[r2SCAN] Al4Ga2LaPt [P4/mmm], (102) slab, top layer Al, then Ga: workfunction = 4.32 eV
[r2SCAN+rVV10] Rh7Ir2 [P-3m1], (01-11) surface: workfunction = 5.11 eV
[LDA] Pt2SSe5Ta [Cm], atomically thin sheet, 1 layer (remark: doubtful): workfunction = 4.65 eV
[r2SCAN] Li2Pd [P6/mmm], (11-21) surface: workfunction = 3.01 eV